Calculated properties

Compound & Space group & System & Functional & Longest distance from F to its first shell of neighbours [Å] & Change in volume [%] \\
\hline
triclinic C$_{28}$H$_{12}$F$_{4}$N$_{4}$O$_{2}$S$_{2}$ & P$\bar{1}$ & under 4 GPa & HSE06+D3 & 1.328 & -16.67 \\